DFT results

Task: estimate the r2SCAN meta-GGA result for SnGa$_2$Ta$_5$ [I4/mcm].
Answer: convex hull distance ΔE$_{hull}$ 12 meV per atom, energy of cohesion 6.33 eV atom⁻¹, total DOS at the Fermi energy 0.44 per eV per atom, Sommerfeld parameter γ from the bare DOS at E$_F$ 8.24 mJ/(mol K²), ρ$_{calc}$ 13.87 g/cc and DFT+SOC formation energy -0.256 eV atom⁻¹

Task: estimate the r2SCAN meta-GGA result for Zr5Ga3 [P63/mcm].
Answer: constant-volume heat capacity at 50 K 61.6 J/(mol K), constant-volume heat capacity at 100 K 136.0 J/(mol K), constant-volume heat capacity at 200 K 180.0 J/(mol K), constant-volume heat capacity at 298 K 190.4 J/(mol K), constant-volume heat capacity at 600 K 196.8 J/(mol K) and constant-volume heat capacity at 1000 K 198.4 J/(mol K)